Calculated properties

Crystal; Symmetry; Theory; Unscreened Drude ħω_p [eV]; Minimum unscreened plasma energy over polarizations [eV]; Lowest plasmon energy [eV]; LSPR quality factor −ε′/ε″ (λ = 633 nm); Absorptance averaged over the solar spectrum in the opaque limit [%]; Daylight transmission at 10 nm thickness [%]
tetragonal Pt₄Pd₄Mg; I4/mmm; r2SCAN; 5.64; 5.41; 22.61; 1.1; 24; 24